chalcopyrite AgAlS₂
functional: r2SCAN meta-GGA
clamped-ion dielectric permittivity ε(∞): 5.26
ionic dielectric constant ε_ion: 2.35
optical index n: 2.29
n_max − n_min: 0.075
normal-incidence reflectivity from ε_∞: 0.154
electronic polarisability: 11.9 Å³ per formula unit
experiment: refractive index = 2.3 (chalcopyrite)